Simulation summary

Calculations on Y8Mg2In (C2/m) with DFT (r2SCAN) yield a modulus of rigidity of 28.3 GPa, a Young's modulus E of 69.9 GPa, a Poisson's coefficient ν of 0.24, a calculated density of 4.43 g cm⁻³, a bulk modulus (K) of 44.2 GPa and a universal elastic anisotropy index of 1.4.
With hybrid DFT (HSE06), we obtain for P substituting for O (next to 2 Cu) in Ca2CuO3 (Immm) (1 in 15) a substitution energy of 5.2 eV.
With DFT (r2SCAN), we obtain for CrRh3As4 (Pm) a modulus of rigidity of 65.6 GPa, a Young's modulus E of 170 GPa, a Poisson's coefficient ν of 0.30, a calculated density of 8.77 g cm⁻³, a bulk modulus (K) of 142 GPa and a universal elastic anisotropy index of 0.11.
Calculations on Ga6NP4As (P3m1) with WC (remark: doubtful: it includes the strain energy of another functional's geometry) yield a formation enthalpy of -0.2 eV atom⁻¹.
Calculations on ZnFe2AsO4 (C2/c) with r2SCAN+U yield an electronic density of states at the Fermi level N(EF) of 0.027 per eV per atom.
With r2SCAN+rVV10, we obtain for R-3m Bi3Se4(0001) on C2/m Hf2Te(001) a work of separation W_sep of 1.04 J/m2, a shortest film–substrate distance of 2.56 Å and a ΔΦ (Bi3Se4 relative to Hf2Te) of 1.24 eV.
Calculations on C12H36Br2P4Tc (I-42m) with r2SCAN+rVV10 shifted to the HSE06 gap yield a calculated blueshift of the absorption onset from the bandgap of 0.98 eV, a photon energy at which the direct absorption coefficient reaches 10 μm⁻¹ of 4.71 eV, an absorption coefficient at 589 nm from direct transitions of 0.00 per μm and a maximum theoretical PV efficiency for a 0.5-micrometer-thick absorber (direct absorption only) of 1.0 %.
Calculations on Sr2LaInO (P4/mmm) with r2SCAN+rVV10 yield a principal EFG component Vzz at the O site of 0.26 ×10²¹ V/m², a η of the EFG at O of 0.00, an unsigned quadrupole coupling constant (QCC) of O of 0.162 MHz and a maximum oxygen nuclear quadrupole resonance (NQR) frequency of 0.049 MHz.
Calculations on chalcopyrite BeSiN2 (I-42d) (calculated at 300 K) with DFT (r2SCAN) yield a median mean free path of heat-carrying phonons of 180 nm, a median group velocity vg of the heat carriers of 6.5 km/s and a median lifetime of the phonons responsible for heat conduction of 24 ps.
With DFT (r2SCAN), we obtain for AlTa3N4 (Pm-3m) an absorption cross section per particle volume (C_abs/V) for a small sphere immersed in water, 400 to 700 nm of 17 μm²/μm³ and an absorption cross section per particle volume (C_abs/V) for a small sphere immersed in water, 700 to 1350 nm of 0.79 μm²/μm³.
With MACE-MPA-0 (machine-learned potential), we obtain for InGa5As6 (P31m) (-1.5% uniaxial deformation along [11-20]) a wavenumber of the lowest-lying optical phonon at the Brillouin zone centre (negative if imaginary) of 54.87 1/cm.
With DFT (r2SCAN), we obtain for LiMgVO4 (Cmcm) an a-axis hole mass mh,a of 0.86 m0, an effective hole mass parallel to b of 3.9 m0 and a c-axis hole mass mh,c of 4.0 m0.